Simulation summary

r2SCAN+rVV10 run on triclinic C₁₄H₁₆AuS₆ (P1̄) (remark: metallic, and in good metals electrons carry most of the heat) finished: bulk/shear modulus ratio = 1.93, longitudinal sound velocity vL = 3.27 km s⁻¹, S-wave velocity VS = 1.81 km s⁻¹, average speed of sound = 2.01 km s⁻¹, T_Debye = 268 K, lower limit of lattice thermal conductivity = 0.76 W/(m·K)
r2SCAN+rVV10 run on tetragonal Tl₃Re₂OBr₁₀ (I4/mmm) finished: distance between the nearest rhenium and oxygen atoms = 1.84 Å, distance between the nearest rhenium and bromine atoms = 2.50 Å, distance between the nearest thallium and bromine atoms = 3.33 Å
r²SCAN run on orthorhombic Sc₅Ag₄Si₆ (Immm) finished: formation energy = -0.52 eV atom⁻¹
r²SCAN run on monoclinic RuPSe (P2₁/c) finished: electron Fröhlich parameter αe = 0.339, electron polaron binding energy Ep = 15 meV, electron polaron effective mass = 1.3 m₀, hole Fröhlich coupling constant = 0.237, hole-polaron binding energy Eb = 10 meV, polaron-renormalized hole effective mass = 0.63 m₀
r²SCAN run on Mg5Zn (P4/mmm), (110) surface, 11.2 Å film finished: theoretical band-gap energy = 0.00 eV
r2SCAN + SOC run on triclinic lanthanum pyrosilicate (P1), electron carriers (remark: The electrons are so heavy that they may hop rather than move in bands, which the calculation assumes) finished: peak τ-scaled power factor σS²/τ at 300 K = 5.2 ×10¹⁰ W/(m K² s), peak τ-scaled power factor σS²/τ at 600 K = 4.1 ×10¹⁰ W/(m K² s), peak τ-scaled power factor σS²/τ at 900 K = 3.3 ×10¹⁰ W/(m K² s)
r2SCAN with HSE06 band edges run on monoclinic AgNb(PO₄)₂ (C2/m), F_O, most favourable growth environment for this defect, position 4i, (x, y, z) = (0.24, 0, 0.11) (remark: further charges may be stable) finished: defect formation energy at the valence band maximum (q = -1) = 4.41 eV
r2SCAN+U+rVV10 run on monoclinic CsFeI₃ (C2/c) finished: mh* along b = 1.2 m₀, effective hole mass along a direction 14° from the a axis = 1.7 m₀, effective hole mass along a direction tilted 14° from the normal to the a–b plane = 3.8 m₀
r²SCAN run on tetragonal LaGdO₂Te (I4mm) finished: energy above the convex hull = 13 meV per atom, cohesive energy (E_coh) = 6.41 eV atom⁻¹, mass density = 7.17 g cm⁻³, ΔHf (incl. SOC) = -3.229 eV atom⁻¹
r2SCAN+rVV10 run on monoclinic Rb₅KTe₃ (C2/c) finished: volume = 49.7 Å³/atom
r2SCAN+rVV10 and r2SCAN run on orthorhombic ordered GeTe₀.₅Se₀.₅ (Pmc2₁) (remark: signs depend on the cell's orientation) finished: piezoelectric stress constant (e15) = -3.35 C/m², piezoelectric stress constant (e24) = -3.42 C/m², piezoelectric stress constant (e31) = -0.90 C/m², piezoelectric stress constant (e32) = 0.15 C/m², piezoelectric stress constant (e33) = -0.31 C/m²
r²SCAN run on ScAu2Ge (Cmcm) finished: volume = 18.4 Å³/atom